DFT results

Compound  Symmetry  Theory  Result
Cd8Zn3ReTe12  P1  r2SCAN+rVV10  unit cell volume (Z = 1) 782.2 Å³; volume per atom 32.59 Å³
Sr2HgO2Cl2  C2/m  DFT-PBEsol  unit cell volume (14 atoms) 302.0 Å³
Sc4Mg3Cu  Im-3m  DFT-r2SCAN  unit cell volume (16 atoms) 342.4 Å³
bct Sn  I4/mmm  DFT-r2SCAN  unit cell volume (2 atoms) 54.64 Å³; volume per atom 27.32 Å³
NiSi  Pmmn  DFT-PBEsol  unit cell volume 45.26 Å³; number of atoms in the cell 4; volume per atom 11.31 Å³
Cu2FeI4  I-42m  r2SCAN+U  unit cell volume 446.7 Å³; number of atoms in the cell 14
TaRuO4  P21/c  MACE-MPA-0 (machine-learned potential)  unit cell volume (12 atoms) 126.7 Å³
Sr2SeI2  P-3m1  DFT-PBE  unit cell volume 214.9 Å³; number of formula units Z 1
Cs2Na6Pd  P-4m2  r2SCAN+rVV10  unit cell volume 494.2 Å³; number of atoms in the cell 9
InGaB2As4  P1  MACE-MPA-0 (machine-learned potential)  unit cell volume 474.2 Å³; number of atoms in the cell 24
Cd4S2SeTe  P3m1  DFT-r2SCAN  unit cell volume (8 atoms) 228.8 Å³
Zr3Pt  Pm-3n  SCAN+rVV10  unit cell volume 157.6 Å³; number of atoms in the cell 8